DFT results

[the RPA on a reaction (on r²SCAN's orbitals)] ScIrH₃ (scandium iridium hydride) (space group #127): average energy to remove all H₂ in the random phase approximation = -0.52 eV per molecule